MoZr2Li (P4/mmm) by PBEsol+DMFT -> electronic specific heat coefficient 11.884 mJ/(mol K²)
CoHfGe (Pnma) by PBEsol+DMFT -> electronic specific heat coefficient 6.576 mJ/(mol K²)